Computed values

Within HSE06 hybrid DFT, NiSb2O4 (210) (P4_2/mbc, No. 135) (outermost layer 2 O (out of Ni2Sb2O4), subsurface Sb (out of SbO2), Sb (out of SbO2), O, O (out of SbO2), Ni2SbO2 (out of Ni2Sb2O4) and SbO2, from the bulk band edges) is found to have a surface ionization energy of 7.00 eV. Within r2SCAN meta-GGA, Sc2Ge2Te5 (010) (Cm, No. 8) (11.7 Å slab) is found to have a surface ionization energy of 5.12 eV. Within r2SCAN meta-GGA, the (11-20) surface of Cs2PtF6 (P-3m1) (9.3 Å film) is found to have a surface ionization energy of 6.48 eV. Within vdW-DF3-opt2, the (100) surface of Cd2SeTe (P4/nmm) (4.2 Å film) is found to have a surface ionization energy of 4.99 eV. A (101) slab of Ge (germanium) (P4_2/mnm, No. 136) (H-terminated 9.7 Å slab) was studied in DFT-LDA, where its surface ionization energy equals 5.10 eV. Within r2SCAN meta-GGA, Mg2ZnO3 (10-10) (P-3m1, No. 164) (outermost layer O (out of MgO), subsurface Mg (out of MgO) and ZnO, from the bulk band edges) is found to have a surface ionization energy of 7.97 eV. Within r2SCAN meta-GGA, AgCdInSe3 (010) (Cm, No. 8) (4.3 Å slab) is found to have a surface ionization energy of 5.66 eV. The (001) surface of Zn3H2O2 (P-4m2) was studied in r2SCAN meta-GGA, where its surface ionization energy equals 6.19 eV. Mg2Nb2O7 (010) (C2/m, No. 12) (outermost layer MgO2, subsurface Nb2O3, from the bulk band edges) was studied in HSE06 hybrid DFT, where its surface ionization energy equals 8.19 eV. Zn4P6N12Se (100) (I-43m, No. 217) (outermost layer 4 N, subsurface 2 Zn, from the bulk band edges) was studied in HSE06 hybrid DFT, where its surface ionization energy equals 7.63 eV. CaCoOSe (10-10) (P6_3mc, No. 186) was studied in r²SCAN+rVV10, where its surface ionization energy equals 4.77 eV. Cu2InAlS4 (101) (I-4, No. 82) (outermost layer S, subsurface Al, from the bulk band edges) was studied in HSE06 hybrid DFT, where its surface ionization energy equals 6.22 eV. The (011) surface of Ag2SiO3 (P212121) (ending in Ag over half a plane of Ag and O, from the bulk band edges) was studied in r2SCAN meta-GGA, where its surface ionization energy equals 4.72 eV. CaAg2GeF8 (010) (Cmmm, No. 65) (7.6 Å slab) was studied in r2SCAN meta-GGA, where its surface ionization energy equals 6.52 eV. PtP2O6F2 (0001) (P-3, No. 147) (outermost layer F, subsurface P, from the bulk band edges) was studied in r²SCAN+rVV10, where its surface ionization energy equals 7.98 eV. Within r²SCAN+rVV10, the (10-10) surface of HgTe (P3221) is found to have a surface ionization energy of 5.09 eV. Experiment gives HgTe (F-43m) a surface ionisation energy of 5.5 eV (photoelectric threshold). Within r²SCAN+U, TaWO4 (010) (Cmmm, No. 65) (outermost layer O, subsurface TaWO2, from the bulk band edges) is found to have a surface ionization energy of 4.87 eV. Within HSE06 hybrid DFT, a (010) slab of SrBi2Ta2O9 (strontium bismuth tantalate) (Aea2, No. 41) (outermost layer 2 O, subsurface Ta, from the bulk band edges) is found to have a surface ionization energy of 7.62 eV. Within r²SCAN+rVV10, Li2Mg2Hg3Al2S9 (010) (Cm, No. 8) is found to have a surface ionization energy of 6.27 eV. Within HSE06 hybrid DFT, the (010) surface of Ba3Mo2O2(PO4)4 (P-1) (ending in O over O and Ba2O2, from the bulk band edges) is found to have a surface ionization energy of 5.64 eV. Within DFT-LDA, CsK2CdF5 (010) (Immm, No. 71) (9.6 Å slab) is found to have a surface ionization energy of 6.67 eV. AgMg2GaSe4 (001) (I-42m, No. 121) (outermost layer a half layer of Mg, subsurface 2 Se, from the bulk band edges) was studied in HSE06 hybrid DFT, where its surface ionization energy equals 7.41 eV. A (11-1) slab of Bi2O2Se (bismuth oxyselenide) (C2/c, No. 15) (outermost layer Se, subsurface BiO, from the bulk band edges) was studied in r²SCAN+rVV10, where its surface ionization energy equals 5.06 eV. In experiments on Bi2O2Se (I4/mmm), the surface ionisation energy is 5.1 eV (n-type, valence band level). Within r²SCAN+rVV10, a (001) slab of K2RuCl6 (potassium hexachlororuthenate(IV)) (C2/m, No. 12) (outermost layer KCl2, subsurface Cl, from the bulk band edges) is found to have a surface ionization energy of 5.90 eV.